Calculated properties

crystal & space group & case & theory & result \\
\hline
In1 Na4 O6 Sb1 & C2 & - & r²SCAN & E$_{hull}$ 0.0 meV atom⁻¹; cohesive energy 4.06 eV atom⁻¹; ρ$_{calc}$ 4.86 g cm⁻³; ΔE$_f$ with SOC -1.869 eV atom⁻¹ \\
CdCON2H4Cl2 & P-1 & S on N's site, site 2i at 0.48 0.06 0.8 & r2SCAN+rVV10 with HSE06 band edges & no-phonon line energy for hole trapping by the defect in charge state -1 2.83 eV; relaxation energy for hole capture in charge state -1 1.58 eV; peak emission energy E$_{em}$ for hole capture at charge -1 (if radiative) 1.25 eV; emission FWHM at 300 K for hole capture in charge state -1 0.74 eV \\